DFT results

F-43m GaP(100) on I-42d ZnSiAs2(100), fit 2 by r2SCAN+rVV10 (remark: not checked against measurements) → valence band offset ΔE_v (positive if lower in ZnSiAs2) -0.36 eV, conduction band offset ΔE_c (positive if lower in ZnSiAs2) 0.09 eV
HgIn4Te3 (Pmn2_1, orthorhombic) by r2SCAN+rVV10 → mean atomic volume 37.3 Å³ per atom
AgCuZnSiTe3Se (P1, triclinic) by PET-OMat-S (machine-learned potential) → mean atomic volume 27.5 Å³ per atom
Tm5V2O12 (C2/m, monoclinic) by r2SCAN+U (remark: 4f levels left out) → E above hull 7 meV per atom, density 8.24 g/cm3, net moment of the non-4f electrons 0.00 μB per formula unit
Ca2CuCoN2 (Pmmm), at 600 K by r2SCAN meta-GGA → median group speed of heat-carrying modes in the direction of poorest heat conduction 1.9 km s⁻¹, median lifetime of heat-carrying phonons along the direction of lowest thermal conductivity 7.1 ps
MgV2O6 (C2/m, monoclinic) by B3LYP → calculated band-gap energy 4.28 eV
Mg2Ge (Pnma), +0.8% biaxial strain in the (001) plane by r2SCAN meta-GGA → density of states within about 0.4 eV of the Fermi energy 0.150 states/eV per atom, E_strained − E_unstrained 0.948 meV per atom, average of the two in-plane principal stresses (tension taken as positive) 0.990 GPa
Nb6VAl (Cmmm, orthorhombic) by r2SCAN meta-GGA → ħω_p (intraband, unscreened) 4.16 eV, lowest unscreened intraband plasma energy over electric-field directions 3.57 eV, lowest plasmon excitation energy 20.59 eV, localized surface plasmon resonance quality factor −ε_1/ε_2 at 633 nm 0.28, solar absorptance of an opaque sample 34 %, T_lum (film thickness 10 nm) 18 %
CsCd2MnBr8 (P-1, triclinic) by r2SCAN+U+rVV10 shifted to the HSE06 gap → RI (long-wavelength limit) 2.23, high-frequency dielectric constant 4.97, n(589 nm) 1.65, Δn(λ → ∞) 0.553, birefringence at a wavelength of 589 nm 0.805, direct absorption edge (α = 1 μm⁻¹) 0.99 eV
CsAl3(Se2O5)3(SeO3)2 (P-62c, hexagonal) by r2SCAN meta-GGA → O 2p orbital occupancy per atom 4.8, occupied O 2p band center relative to the valence band maximum -2.91 eV
Ag2BiAsO6 (C2, monoclinic) by PET-OMat-S (machine-learned potential) → lowest zone-centre optic mode frequency (negative when imaginary) 57.38 cm-1
InUBr5 (C2/c, monoclinic) by r2SCAN+U → net magnetic moment μ 0.00 μB per atom
Fe2CoAuN (P4/mmm) by r2SCAN meta-GGA → ħω_p (intraband, unscreened) 3.62 eV, lowest unscreened intraband plasma energy over electric-field directions 3.48 eV, lowest plasmon excitation energy 10.61 eV, solar absorptance of an opaque sample 48 %, T_lum (film thickness 10 nm) 27 %, energy width ΔE of the hyperbolic window 0.00 eV
zinc-blende ZnSe, at T = 300 K by r2SCAN meta-GGA → phonon frequency below which 50% of the heat is carried 48 cm-1, phonon frequency below which 90% of the heat is carried 103 cm-1
Y2BC2 (I4/mmm) by r2SCAN+rVV10 → net magnetic moment μ 0.00 μB per atom
Rb2CuTaSe4 (Fddd), Dy on Cu's site by r2SCAN+rVV10 with HSE06 band edges (remark: 4f levels left out) → (+1/0) charge transition level above the VBM 1.21 eV, donor ionization energy (+1/0) 1.70 eV, acceptor ionization energy (0/−1) 2.46 eV, (0/−1) charge transition level below the CBM 0.44 eV